Computed values

Q: What does r²SCAN with HSE06 band edges give for Er replacing Ca in CaGe(BO3)2 (R-3) (at the chemical potential limit most favorable to the defect)?
A: The formation energy (charge +1, Fermi level at VBM) is -3.09 eV, the formation energy (charge 0, Fermi level at VBM) is 2.68 eV and the formation energy (charge -1, Fermi level at VBM) is 7.25 eV.

Q: What does HSE06 hybrid DFT give for a (100) slab of ordered CdS0.2Te0.8 (Imm2) (9.0 Å thick film)?
A: The E_vac − E_CBM is 3.67 eV.

Task: estimate the r2SCAN meta-GGA result for a (100) slab of L10 CoNi (half a plane of Co termination above Ni).
Answer: specific surface energy 2.66 J/m2

Task: estimate the r2SCAN meta-GGA result for VMnFe14 (Cmmm).
Answer: N_3d(EF) of V in states/(eV·V atom) 0.30, N_3d(EF) of Mn in states/(eV·Mn atom) 0.72 and N_3d(EF) of Fe in states/(eV·Fe atom) 0.57